First-principles data

DFT-HSE06 gives Ta6C5 (C2/m) a unit cell volume (22 atoms) of 261.4 Å³.

DFT-r2SCAN gives CaYPd4Al2 (P-6m2) a unit cell volume (Z = 1) of 152.6 Å³.

DFT-PBE gives AgGa2 (P4/mmm) a unit cell volume of 56.75 Å³ and a number of atoms in the cell of 3.

DFT-r2SCAN gives Ca6Pd5 (I4/mmm) a unit cell volume (Z = 2) of 514.4 Å³.

MACE-MPA-0 (machine-learned potential) gives Be3HgTe3S (R3m) a unit cell volume (hexagonal axes, Z = 3) of 566.0 Å³.

r²SCAN+U predicts that Mo2O5 (Cmm2) has a unit cell volume of 191.9 Å³ and a number of formula units Z of 2.

r²SCAN+SOC predicts that Zr2Ti3MoC6 (P4/mmm) has a unit cell volume (12 atoms) of 134.4 Å³.

DFT-HSE06 gives SrAgTeBr (P4/nmm) a unit cell volume (Z = 2) of 230.4 Å³ and a volume per atom of 28.80 Å³.

PET-OMAD-S (machine-learned potential) predicts that Y3Si2Cl (P-3m1) has a unit cell volume (6 atoms) of 141.9 Å³.

MACE-MPA-0 (machine-learned potential) predicts that GeTiO3 (P4mm) has a unit cell volume of 67.30 Å³, a number of formula units Z of 1 and a volume per atom of 13.46 Å³.

DFT-r2SCAN gives Mg2PtSn (P4/mmm) a unit cell volume (Z = 1) of 76.79 Å³.

DFT-r2SCAN gives LaPd4Ag (F-43m) a unit cell volume of 441.6 Å³ and a number of formula units Z of 4.

DFT-PBE predicts that Sr2AgTlO4 (P4/mmm) has a unit cell volume (Z = 1) of 156.4 Å³.

HSEsol gives rock-salt AgBr a unit cell volume (8 atoms) of 186.2 Å³.

DFT-r2SCAN gives CaAuAl6 (P4/mmm) a unit cell volume of 158.0 Å³ and a number of atoms in the cell of 8.

DFT-r2SCAN predicts that AgSbSn2 (P4/mmm) has a unit cell volume of 98.01 Å³, a number of atoms in the cell of 4 and a volume per atom of 24.50 Å³.

DFT-PBEsol predicts that LuFeGe2 (Cmcm) has a unit cell volume (16 atoms) of 269.9 Å³.

PET-OMat-S (machine-learned potential) gives Ti2MnRh2AuAl2 (P-4m2) a unit cell volume of 115.3 Å³, a number of formula units Z of 1 and a volume per atom of 14.41 Å³.

r²SCAN+D3(BJ)-ATM predicts that MgHg3SeTe3 (R3m) has a unit cell volume (hexagonal axes) of 793.9 Å³ and a number of atoms in the cell of 24.

DFT-r2SCAN gives Ni2ZnSi2 (P-3m1) a unit cell volume of 62.30 Å³ and a number of atoms in the cell of 5.

HSE12s predicts that NiCd3O4 (Pmmm) has a unit cell volume of 95.60 Å³, a number of atoms in the cell of 8 and a volume per atom of 11.95 Å³.

DFT-r2SCAN predicts that Li2Pt3 (R-3m) has a unit cell volume (hexagonal axes) of 210.8 Å³ and a number of formula units Z of 3.

DFT-r2SCAN gives Cu5Ti5Ta4VO25 (P21) a unit cell volume (Z = 2) of 1074 Å³.

r²SCAN+rVV10 gives MgPtH (P-6m2) a unit cell volume of 37.02 Å³, a number of atoms in the cell of 3 and a volume per atom of 12.34 Å³.